{"compound": "monoclinic EuHfGe2O7", "space_group": "C2", "method": "DFT (r2SCAN)", "Eu-site μ_spin magnitude (incl. SOC) [μ_B]": 6.63, "net spin moment with SOC [μB per formula unit]": 6.96}
{"compound": "trigonal CsCaNpCl6", "space_group": "P-31c", "method": "r²SCAN+U", "Np-site μ_spin magnitude (incl. SOC) [μ_B]": 3.57, "net spin moment with SOC [μB per formula unit]": 3.88}
{"compound": "rhombohedral Rb2MnIr3O12", "space_group": "R-3m", "method": "DFT (r2SCAN)", "Mn-site μ_spin magnitude (incl. SOC) [μ_B]": 2.34, "Ir-site μ_spin magnitude (incl. SOC) [μ_B]": 0.52}
{"compound": "Tl2GaCrO6", "space_group": "C2/m", "method": "DFT (r2SCAN)", "Cr-site μ_spin magnitude (incl. SOC) [μ_B]": 2.37}
{"compound": "cubic Co3AuN", "space_group": "Pm-3m", "method": "DFT (r2SCAN)", "Co-site μ_spin magnitude (incl. SOC) [μ_B]": 1.63, "net spin moment with SOC [μB per formula unit]": 5.12}
{"compound": "trigonal FeOs2O8", "space_group": "P-3", "method": "r²SCAN+rVV10", "Fe-site μ_spin magnitude (incl. SOC) [μ_B]": 3.48, "Os-site μ_spin magnitude (incl. SOC) [μ_B]": 0.33, "net spin moment with SOC [μB per formula unit]": 2.04}
{"compound": "monoclinic MnHf2S4", "space_group": "C2/m", "method": "DFT (r2SCAN)", "Mn-site μ_spin magnitude (incl. SOC) [μ_B]": 4.02}
{"compound": "monoclinic SrPaCl6", "space_group": "C2/m", "method": "r²SCAN+rVV10", "Pa-site μ_spin magnitude (incl. SOC) [μ_B]": 0.86, "net spin moment with SOC [μB per formula unit]": 0.94}
{"compound": "monoclinic FeWCl5", "space_group": "C2/c", "method": "r²SCAN+U+rVV10", "Fe-site μ_spin magnitude (incl. SOC) [μ_B]": 3.56, "W-site μ_spin magnitude (incl. SOC) [μ_B]": 1.86}
{"compound": "triclinic Tl2HgUI6", "space_group": "P1", "method": "r²SCAN+U", "U-site μ_spin magnitude (incl. SOC) [μ_B]": 1.94, "net spin moment with SOC [μB per formula unit]": 1.92}
{"compound": "monoclinic CsBeUS4", "space_group": "P2_1/m", "method": "r²SCAN+rVV10", "U-site μ_spin magnitude (incl. SOC) [μ_B]": 1.06}
{"compound": "trigonal RbBaUI6", "space_group": "P-31c", "method": "r²SCAN+U", "U-site μ_spin magnitude (incl. SOC) [μ_B]": 2.76, "net spin moment with SOC [μB per formula unit]": 2.90}
{"compound": "tetragonal BaNiIrAs2", "space_group": "I-4m2", "method": "DFT (r2SCAN)", "Ni-site μ_spin magnitude (incl. SOC) [μ_B]": 0.53, "Ir-site μ_spin magnitude (incl. SOC) [μ_B]": 0.22}
{"compound": "monoclinic V3CoIr6", "space_group": "P2_1/m", "method": "DFT (r2SCAN)", "Co-site μ_spin magnitude (incl. SOC) [μ_B]": 1.78, "net spin moment with SOC [μB per formula unit]": 0.25}
{"compound": "monoclinic Cr2Rh3Ir4", "space_group": "C2/m", "method": "DFT (r2SCAN)", "Cr-site μ_spin magnitude (incl. SOC) [μ_B]": 2.51, "Ir-site μ_spin magnitude (incl. SOC) [μ_B]": 0.11}
{"compound": "monoclinic Rb2KNpF6", "space_group": "P2_1/c", "method": "DFT (r2SCAN)", "Np-site μ_spin magnitude (incl. SOC) [μ_B]": 3.30, "net spin moment with SOC [μB per formula unit]": 3.88}
{"compound": "Cs2LaNp3O12", "space_group": "R-3m", "method": "DFT (r2SCAN)", "Np-site μ_spin magnitude (incl. SOC) [μ_B]": 0.58, "net spin moment with SOC [μB per formula unit]": 0.56}
{"compound": "trigonal Cs2LiRuI6", "space_group": "P-3m1", "method": "r²SCAN+rVV10", "Ru-site μ_spin magnitude (incl. SOC) [μ_B]": 0.80}
{"compound": "Gd3MnI3", "space_group": "P21/m", "method": "r²SCAN+rVV10", "Gd-site μ_spin magnitude (incl. SOC) [μ_B]": 7.38, "Mn-site μ_spin magnitude (incl. SOC) [μ_B]": 3.48}
{"compound": "trigonal EuMn2Sb2", "space_group": "P-3m1", "method": "r²SCAN+rVV10", "Eu-site μ_spin magnitude (incl. SOC) [μ_B]": 6.82, "Mn-site μ_spin magnitude (incl. SOC) [μ_B]": 4.21, "net spin moment with SOC [μB per formula unit]": 6.97}
{"compound": "FrCuF3", "space_group": "I4/mcm", "method": "DFT (r2SCAN)", "Cu-site μ_spin magnitude (incl. SOC) [μ_B]": 0.70}
{"compound": "cubic K4BaNp3O12", "space_group": "Im-3m", "method": "r²SCAN+U", "Np-site μ_spin magnitude (incl. SOC) [μ_B]": 0.88}
{"compound": "rhombohedral CsAmSe2", "space_group": "R-3m", "method": "r²SCAN+rVV10", "Am-site μ_spin magnitude (incl. SOC) [μ_B]": 5.80, "net spin moment with SOC [μB per formula unit]": 5.85}
{"compound": "LiLa2PtO6", "space_group": "P21/c", "method": "DFT (r2SCAN)", "Pt-site μ_spin magnitude (incl. SOC) [μ_B]": 0.22, "net spin moment with SOC [μB per formula unit]": 0.68}
{"compound": "CsPdNpTe3", "space_group": "P21/m", "method": "r²SCAN+rVV10", "Np-site μ_spin magnitude (incl. SOC) [μ_B]": 3.34}
{"compound": "orthorhombic Ba2FeWO6", "space_group": "Immm", "method": "r²SCAN+U", "Fe-site μ_spin magnitude (incl. SOC) [μ_B]": 3.50}
{"compound": "cubic NiRhPtZn", "space_group": "F-43m", "method": "DFT (r2SCAN)", "Ni-site μ_spin magnitude (incl. SOC) [μ_B]": 1.08, "Rh-site μ_spin magnitude (incl. SOC) [μ_B]": 0.68, "Pt-site μ_spin magnitude (incl. SOC) [μ_B]": 0.27, "net spin moment with SOC [μB per formula unit]": 1.90}
{"compound": "orthorhombic Hf4CoN2", "space_group": "Cmcm", "method": "DFT (r2SCAN)", "Co-site μ_spin magnitude (incl. SOC) [μ_B]": 0.79}
{"compound": "Eu2BN2I", "space_group": "P21/m", "method": "DFT (r2SCAN)", "Eu-site μ_spin magnitude (incl. SOC) [μ_B]": 6.66, "net spin moment with SOC [μB per formula unit]": 13.95}
{"compound": "Fe2Ni9Sb", "space_group": "P4/mmm", "method": "DFT (r2SCAN)", "Fe-site μ_spin magnitude (incl. SOC) [μ_B]": 3.23}
{"compound": "rhombohedral Bi2MnGeS6", "space_group": "R3", "method": "DFT (r2SCAN)", "Mn-site μ_spin magnitude (incl. SOC) [μ_B]": 4.15}
{"compound": "tetragonal Cs2AmCl4", "space_group": "I4/mmm", "method": "r²SCAN+rVV10", "Am-site μ_spin magnitude (incl. SOC) [μ_B]": 6.28, "net spin moment with SOC [μB per formula unit]": 6.86}